DFT results

Calculations on Ag2Mg3F8 (space group C2/m) with DFT-r2SCAN yield an electronic permittivity of 2.20, an ionic permittivity of 3.25, a refractive index of 1.48, a birefringence of 0.017, a reflectance below the gap of 0.038 and an electronic polarisability of 11.9 Å³ per formula unit. Calculations on orthorhombic ZnNi2TeO6 (space group Pnnm, No. 58) with r²SCAN+U yield a nearest neighbours (Zn–O) of 1.80 Å, a nearest neighbours (Te–O) of 1.92 Å and a nearest neighbours (Ni–O) of 2.03 Å. Calculations on monoclinic Sn6As2Te3S (space group C2/m, No. 12) with r²SCAN+rVV10 yield a volume of 27 Å³/atom. Calculations on monoclinic Mo2Pt (space group C2/m, No. 12) with DFT-r2SCAN yield an absorption of a small sphere in water (400 to 700 nm) of 8.2 μm²/μm³ and an absorption of a small sphere in water (700 to 1350 nm) of 2.8 μm²/μm³. With DFT-r2SCAN, we obtain for melilite-type Na2LiBe2F7 (remark: signs depend on the cell's orientation) a Pockels coefficient (r41) of 0.21 pm/V and a Pockels coefficient (r63) of -0.07 pm/V. With DFT-r2SCAN, we obtain for hexagonal CaScTl (space group P63/mmc, No. 194) (remark: with spin-orbit coupling) an energy above competing phases of 54 meV/atom. Calculations on conduction-band electrons in tetragonal In4GeSb2Te (space group I-42m, No. 121) with HSE06+SOC yield a highest power factor over relaxation time (with a coefficient of at least 100 microvolt per K, 600 K) of 1.6 ×10¹⁰ W/(m K² s). With DFT-r2SCAN, we obtain for orthorhombic Hf3Zn5 (space group Cmcm, No. 63) an interband ε2 (0.5 eV) of 55, an interband ε2 (0.75 eV) of 50, an interband ε2 (1 eV) of 44, an interband ε2 (1.25 eV) of 36, an interband ε2 (1.5 eV) of 29 and an interband ε2 (2 eV) of 14.